BaPb(CO3)2 [Pm]; r2SCAN+rVV10, under hydrostatic pressure; hydrostatic bulk modulus 40 GPa
RbCu3O2 [P-3m1]; r2SCAN, under hydrostatic pressure; hydrostatic bulk modulus 19 GPa
LiCuO [I4/mmm]; r2SCAN+rVV10, under hydrostatic pressure; hydrostatic bulk modulus 81 GPa
SrHfO3 [R-3]; r2SCAN, under hydrostatic pressure; hydrostatic bulk modulus 123 GPa